Calculated properties

tetragonal Mo4Zr (#87) | r2SCAN meta-GGA | g(E_F): 0.53 per eV per atom
Ba2Ru3O8 (C2/m) | r2SCAN meta-GGA | stiffness coefficient c44: 44.8 GPa | stiffness coefficient c55: 49.9 GPa | stiffness coefficient c66: 9.5 GPa | stiffness coefficient c15: -2.6 GPa | stiffness coefficient c25: -7.1 GPa | stiffness coefficient c35: -8.6 GPa
Sr4MgZnSb4 (Cm), -0.75% biaxial strain in the (001) plane | r2SCAN meta-GGA | longest Sb–neighbour distance in the first coordination sphere: 3.441 Å | relative change in the (001) interplanar spacing: 0.887 %
Fm-3m Au(111) on P63/mcm Hf5Si3(0001) | r2SCAN+rVV10 | work of separation W_sep: 4.02 J m-2 | shortest nearest-neighbor distance across the interface: 2.47 Å | ΔΦ (Au relative to Hf5Si3): 2.09 eV
triclinic barium hexafluoroarsenate (#1), mobile electrons | r2SCAN + SOC | maximum PF/τ at room temperature: 3.9 ×10¹⁰ W/(m K² s) | maximum PF/τ at 600 K: 9.8 ×10¹⁰ W/(m K² s) | maximum PF/τ at 900 K: 15 ×10¹⁰ W/(m K² s)
tetragonal Ba8CuO24W3Y4 (#139) | r2SCAN+U | enthalpy of formation: -3.08 eV per atom
AgTa(PO4)2 (C2/m) | r2SCAN meta-GGA (remark: has imaginary modes) | maximum imaginary frequency in the phonon spectrum (given as negative): -41 cm⁻¹ | highest phonon frequency ω_max: 1281 cm⁻¹ | highest longitudinal-optic mode frequency at the Brillouin zone centre: 1281 cm⁻¹
orthorhombic Hf3P3Pd4 (#62), (101) surface, outermost layer Pd (out of PdP), subsurface Hf, Pd, P (out of PdP) and PdP | r2SCAN meta-GGA | workfunction: 3.99 eV